Calculated properties

perturbation theory (r2SCAN) run on wurtzite-derived beryllium silicon nitride finished: electronic contribution to the dielectric constant as entered in AMSET = 4.3
perturbation theory (r2SCAN) run on orthorhombic Au2 Ga1 In1 Te4 in #23, temperature: 600, bands: hse06, carriers: holes, doping: 19 finished: electronic contribution to the dielectric constant as entered in AMSET = 8.9